{"compound": "CoPdNiSi6", "space_group": "P3m1", "method": "MACE-MPA-0 (machine-learned potential)", "unit-cell volume [Å³]": 127.7, "number of formula units Z": 1}
{"compound": "CaAt2 (calcium astatide)", "space_group": "P-3m1", "method": "r2SCAN+rVV10", "unit-cell volume (Z = 1) [Å³]": 129.1}
{"compound": "Pb4Zn2Se5Te", "space_group": "P-3m1", "method": "HSE06", "unit-cell volume (12 atoms) [Å³]": 317.6, "volume per atom [Å³]": 26.47}
{"compound": "MnNi2", "space_group": "P21/m", "method": "r²SCAN", "remark": "doubtful: the cell isn't fully relaxed", "unit-cell volume (6 atoms) [Å³]": 68.29}
{"compound": "Ag8Mg3Ga4TaF28", "space_group": "P1", "method": "r²SCAN", "unit-cell volume (Z = 1) [Å³]": 575.5, "volume per atom [Å³]": 13.08}
{"compound": "V2Fe3Ni3", "space_group": "Pmmm", "method": "PET-OMat-S (machine-learned potential)", "unit-cell volume [Å³]": 90.91, "number of formula units Z": 1}
{"compound": "SiGe5P8", "space_group": "Pm", "method": "SevenNet-0 (machine-learned potential)", "unit-cell volume [Å³]": 324.6, "number of formula units Z": 1}
{"compound": "Ca2Pd4SiGeAs2", "space_group": "Amm2", "method": "HSE06", "unit-cell volume [Å³]": 368.1, "number of formula units Z": 2, "volume per atom [Å³]": 18.41}
{"compound": "C16Co2F24Se8", "space_group": "P-1", "method": "r2SCAN+rVV10", "unit-cell volume (50 atoms) [Å³]": 729.9}
{"compound": "VBiO5", "space_group": "C2/c", "method": "HISS", "unit-cell volume (Z = 4) [Å³]": 432.8, "volume per atom [Å³]": 15.46}
{"compound": "Lu3BiN", "space_group": "Pm-3m", "method": "PBE", "unit-cell volume [Å³]": 105.6, "number of formula units Z": 1}
{"compound": "Ti2InC", "space_group": "R3m", "method": "SevenNet-l3i5 (machine-learned potential)", "unit-cell volume (hexagonal axes, Z = 3) [Å³]": 183.6, "volume per atom [Å³]": 15.30}
{"compound": "As2Sb2Se3Te3", "space_group": "C2/m", "method": "LDA", "unit-cell volume [Å³]": 549.2, "number of atoms in the cell": 20}
{"compound": "LuAl2CNO", "space_group": "R-3m", "method": "r²SCAN", "unit-cell volume (hexagonal axes) [Å³]": 425.9, "number of atoms in the cell": 36, "volume per atom [Å³]": 11.83}
{"compound": "NaSiS2", "space_group": "P2/m", "method": "r2SCAN+rVV10", "unit-cell volume (Z = 2) [Å³]": 170.6}
{"compound": "MnB3", "space_group": "R-3m", "method": "r²SCAN", "unit-cell volume (hexagonal axes) [Å³]": 189.1, "number of atoms in the cell": 24}
{"compound": "AgCdInS3", "space_group": "Cm", "method": "r2SCAN+rVV10", "unit-cell volume (12 atoms) [Å³]": 294.5, "volume per atom [Å³]": 24.54}
{"compound": "Cu3Au-type Nb3Si", "method": "PBE", "unit-cell volume (Z = 1) [Å³]": 67.20}
{"compound": "C20H20Br2CuN4O4", "space_group": "P-1", "method": "r2SCAN+rVV10", "unit-cell volume [Å³]": 509.5, "number of formula units Z": 1}
{"compound": "MgPb2ZnTe4", "space_group": "R3m", "method": "LDA", "unit-cell volume (hexagonal axes) [Å³]": 857.2, "number of formula units Z": 3, "volume per atom [Å³]": 35.72}
{"compound": "In4AlP3SbAs", "space_group": "Cm", "method": "MACE-MPA-0 (machine-learned potential)", "unit-cell volume [Å³]": 549.0, "number of atoms in the cell": 20}
{"compound": "MoAlSi", "space_group": "Fdd2", "method": "SOGGA", "unit-cell volume (Z = 8) [Å³]": 335.7}
{"compound": "BaTiSe3 (barium titanium selenide)", "space_group": "P3m1", "method": "PBEsol", "unit-cell volume (5 atoms) [Å³]": 130.6}
{"compound": "CuSn2(AsO4)3", "space_group": "Cc", "method": "r²SCAN", "unit-cell volume [Å³]": 1053, "number of formula units Z": 4}
{"compound": "Sn6SiO8", "space_group": "F-43m", "method": "r²SCAN", "unit-cell volume [Å³]": 1111, "number of atoms in the cell": 60}
{"compound": "PdNiGeSi", "space_group": "P21/m", "method": "PBE", "unit-cell volume (Z = 2) [Å³]": 115.7, "volume per atom [Å³]": 14.47}
{"compound": "zvyagintsevite (Pd3Pb)", "method": "RPBE", "unit-cell volume (4 atoms) [Å³]": 71.60, "volume per atom [Å³]": 17.90}
{"compound": "CaMg2Au", "space_group": "Cmcm", "method": "r²SCAN", "unit-cell volume (16 atoms) [Å³]": 382.1}
{"compound": "LaCdGa2Al", "space_group": "I-4m2", "method": "PET-OMat-S (machine-learned potential)", "unit-cell volume [Å³]": 218.8, "number of formula units Z": 2}
{"compound": "NaFeAlH6", "space_group": "F-43m", "method": "r²SCAN", "unit-cell volume (Z = 4) [Å³]": 245.5}
{"compound": "TiTa3C4", "space_group": "I4/mmm", "method": "r²SCAN", "unit-cell volume (Z = 2) [Å³]": 174.1}
{"compound": "Fe3CoPdCu", "space_group": "P3m1", "method": "PBEsol", "unit-cell volume [Å³]": 70.86, "number of atoms in the cell": 6, "volume per atom [Å³]": 11.81}